Zn3Ta2O8 (space group C2/c) / DFT (r2SCAN) / separation between the self-trapped electron level and the bottom of the conduction band 1.45 eV / EST (electron) 0.40 eV / energy level below the CBM of an electron self-trapped on Ta 1.45 eV
titanium tetranitrate (space group P21/c) / r²SCAN+rVV10 / separation between the self-trapped electron level and the bottom of the conduction band 0.66 eV / EST (electron) 0.31 eV / energy level below the CBM of an electron self-trapped on Ti 0.66 eV